With r²SCAN+U, we obtain for Sr3Cr10O16 in #11 a mass density of 4.93 g cm⁻³ and an energy above the convex hull of competing phases of 110 meV per atom.

Calculations on Cs9Au2 in #148 with DFT-r2SCAN yield a mass density of 2.49 g cm⁻³, an E_coh of 1.26 eV/atom and an electronic DOS g(EF) of 1.135 per eV per atom.

Calculations on Ta-doped WSe2 (10^20.7 cm⁻³) grown at 650 °C with an anion share of 0.6 with VASP (PBEsol with hybrid band edges) (remark: an upper limit) yield a log₁₀(compensating charge density/cm⁻³) of 12.

With r²SCAN+rVV10, we obtain for KCoBr3 in #194 a mass density of 4.03 g cm⁻³, an energy above the convex hull of competing phases of 22 meV per atom and an E_coh of 3.23 eV/atom.

Calculations on Li4AgF5 in #12 with DFT-r2SCAN yield a theoretical band gap Eg of 3.33 eV.

Calculations on dolomite-type MgB2SnO6 with DFT-PBEsol yield a lowest optical phonon frequency at Γ (imaginary shown as negative) of 206.8 1/cm, an average lattice thermal conductivity at 300 K of 14.49 W/(m K), a lattice thermal conductivity κ⊥ (normal to c) at 300 K of 16.01 W/(m K), a phonon thermal conductivity along the c-axis at 300 K of 11.46 W/(m K) and a mean phonon thermal conductivity κph at 300 K, excluding phonon-isotope scattering of 15.10 W/(m K).

Calculations on MnRuF6 in R-3 with r²SCAN+U yield a max. atomic moment of 4.18 Bohr magnetons and a spontaneous magnetization of 0.00 T.

Calculations on Rb4Au3Br in #229 (start: r²SCAN) with derived from G0W0 from r²SCAN yield a theoretical G0W0 bandgap mismatch relative to a target of 2.3 eV of 0.46 eV.